Calculated properties

Q: What does GFN1-xTB (tight binding) give for Mo3WSe8 [Pmm2]?
A: The unit cell volume (12 atoms) is 236.9 Å³.